First-principles data

r²SCAN predicts that Ta3NbMo2C2N4 (space group #156) has a unit cell volume of 128.3 Å³ and a number of atoms in the cell of 12.

r²SCAN predicts that MnPd2Zn3 (space group #123) has a unit cell volume of 84.66 Å³, a number of formula units Z of 1 and a volume per atom of 14.11 Å³.

r²SCAN gives CeMgSn (space group #62) a unit cell volume (12 atoms) of 332.0 Å³ and a volume per atom of 27.67 Å³.

rev-vdW-DF2 gives chromium phosphorus tetrasulfide (CrPS4) (space group #12) a unit cell volume of 477.0 Å³ and a number of formula units Z of 4.

r²SCAN gives orthorhombic lanthanum scandium oxide a unit cell volume (20 atoms) of 266.4 Å³.

PET-OMAD-S (machine-learned potential) predicts that BaMgSbF (space group #129) has a unit cell volume of 202.5 Å³ and a number of atoms in the cell of 8.

r²SCAN predicts that calcium dicarbide-III has a unit cell volume (12 atoms) of 193.8 Å³.

r²SCAN gives TaRhRuCu (space group #216) a unit cell volume (Z = 4) of 227.0 Å³.

r²SCAN predicts that LaGa6 (space group #12) has a unit cell volume (14 atoms) of 285.9 Å³.

r²SCAN gives anti-B-sesquioxide-type trimagnesium dinitride a unit cell volume of 345.0 Å³ and a number of atoms in the cell of 30.

GGA-PBEsol predicts that Sn (space group Pm-3m) has a unit cell volume (1 atom) of 27.91 Å³.

HSE predicts that Al5Sb3Te3 (space group Pmm2) has a unit cell volume (11 atoms) of 340.7 Å³.

r2SCAN+D4 predicts that ordered Hf0.5Ti0.5Cl2 (space group #59) has a unit cell volume of 244.9 Å³, a number of atoms in the cell of 12 and a volume per atom of 20.41 Å³.

rVV10 gives MoTaSnSe6 (space group #156) a unit cell volume of 213.2 Å³ and a number of formula units Z of 1.

r²SCAN gives Na3Sn2ClF6 (space group R-3c) a unit cell volume (hexagonal axes, 72 atoms) of 1212 Å³.

DFT-LDA gives ordered AlP0.6As0.4 (space group #160) a unit cell volume (hexagonal axes, 30 atoms) of 627.2 Å³.